Q: What does SevenNet-l3i5 (machine-learned potential) give for Ge5SiN8 (No. 166)?
A: The cell volume V (hexagonal axes) is 417.9 Å³, the number of formula units Z is 3 and the volume per atom is 9.951 Å³.

Q: What does PET-OMat-S (machine-learned potential) give for CdLiSeH (No. 166)?
A: The cell volume (hexagonal axes, 24 atoms) is 465.2 Å³.

Task: estimate the r²SCAN+rVV10 result for VNa5S4Cl2 (No. 38).
Answer: cell volume V 574.8 Å³ and number of formula units Z 2

Q: What does GGA-PBEsol give for TiZrHfGeO8 (No. 3)?
A: The volume of the unit cell (12 atoms) is 149.6 Å³.

Task: estimate the r²SCAN result for InGa3Al2P2As4 (P1).
Answer: volume of the conventional unit cell 273.7 Å³ and number of atoms in the cell 12

Q: What does r²SCAN+rVV10 give for TiV5C3 (C2/m)?
A: The cell volume (Z = 4) is 405.7 Å³.

Q: What does PET-OMat-S (machine-learned potential) give for HfK2Cs2Se4 (No. 21)?
A: The unit cell volume (18 atoms) is 923.6 Å³ and the volume per atom is 51.31 Å³.

Task: estimate the r²SCAN+D3(BJ) result for Ti2Br5Cl (No. 38).
Answer: cell volume V 440.6 Å³ and number of atoms in the cell 16

Q: What does r²SCANh give for ReCu16B15S32 (No. 81)?
A: The volume of the conventional unit cell (Z = 1) is 916.5 Å³.

Q: What does LDA give for InLiO (P4/mmm)?
A: The unit cell volume (Z = 1) is 38.02 Å³.

Task: estimate the GGA-PBEsol result for PbHgSTe (Cm).
Answer: unit cell volume 447.6 Å³ and number of formula units Z 4

Task: estimate the r²SCAN+rVV10 result for Nb4Te7Se (No. 8).
Answer: volume of the conventional unit cell 646.5 Å³ and number of formula units Z 2

Q: What does r²SCAN give for C3Ge3Si2 (No. 160)?
A: The cell volume (hexagonal axes, 24 atoms) is 353.2 Å³.

Q: What does r²SCAN give for Sc2InS (R3m)?
A: The cell volume V (hexagonal axes, 12 atoms) is 251.9 Å³.

Task: estimate the GGA-PBEsol result for Pb2Ti3O8 (C2/m).
Answer: volume of the conventional unit cell (26 atoms) 351.6 Å³ and volume per atom 13.52 Å³

Q: What does optB88-vdW give for MoWTe4 (No. 11)?
A: The cell volume V is 329.7 Å³, the number of formula units Z is 2 and the volume per atom is 27.48 Å³.

Task: estimate the r²SCAN result for ZnGaSn2 (R3m).
Answer: volume of the unit cell (hexagonal axes) 281.6 Å³, number of formula units Z 3 and volume per atom 23.47 Å³

Task: estimate the r²SCAN result for SnCdAsSb (No. 9).
Answer: cell volume V (16 atoms) 504.8 Å³

Task: estimate the r²SCAN result for La2AlGe2 (Immm).
Answer: unit cell volume (10 atoms) 246.0 Å³

Task: estimate the r²SCAN result for Ga2Na2GeO6 (No. 12).
Answer: volume of the unit cell 241.3 Å³ and number of formula units Z 2

Q: What does r²SCAN give for VBiSr2O6 (No. 36)?
A: The unit cell volume (Z = 4) is 661.2 Å³ and the volume per atom is 16.53 Å³.

Task: estimate the r²SCAN result for CoTa (No. 62).
Answer: unit cell volume (8 atoms) 113.8 Å³

Q: What does PET-MAD-S 1.6 (machine-learned potential) give for Cd3ZnLaNaP4 (No. 6)?
A: The volume of the unit cell is 223.4 Å³ and the number of atoms in the cell is 10.

Q: What does PET-OMat-S (machine-learned potential) give for Ba2ScNbO6 (Amm2)?
A: The unit cell volume (Z = 2) is 294.3 Å³.

Q: What does PET-OMAD-S (machine-learned potential) give for GaInN2 (P3m1)?
A: The volume of the unit cell is 53.74 Å³ and the number of atoms in the cell is 4.

Task: estimate the revPBE result for HfSi (No. 65).
Answer: volume of the conventional unit cell 72.32 Å³ and number of formula units Z 2

Task: estimate the r²SCAN result for VCrAlSe4 (No. 26).
Answer: unit-cell volume 310.1 Å³ and number of formula units Z 2

Task: estimate the rVV10 result for C20H20F6O4PS12 (No. 2).
Answer: unit cell volume 739.7 Å³ and number of formula units Z 1

Task: estimate the r²SCAN+rVV10 result for Ga2ZnGeN4 (No. 121).
Answer: volume of the unit cell 180.3 Å³ and number of formula units Z 2

Q: What does r²SCAN+rVV10 give for WVCa2O6 (No. 14)?
A: The unit cell volume (Z = 2) is 228.4 Å³ and the volume per atom is 11.42 Å³.

Task: estimate the rigid-ion Morse (force field) result for SnMgO3 (No. 63).
Answer: volume of the unit cell (20 atoms) 219.8 Å³

Q: What does r²SCAN give for TiAl2Li2Si3O12 (No. 1)?
A: The cell volume (Z = 1) is 205.4 Å³.